Calculated properties

When the oxygen self-interstitial in Mg1 O2 Zn1 (P3m1) is calculated with r²SCAN with HSE06 band edges (remark: further charges may be stable), the zero-phonon line for electron capture in charge state +1 is 2.75 eV, the mean energy of the phonons coupled to electron capture by a center of charge +1 is 86 meV and the emission FWHM at room temperature for electron capture in charge state +1 is 0.67 eV.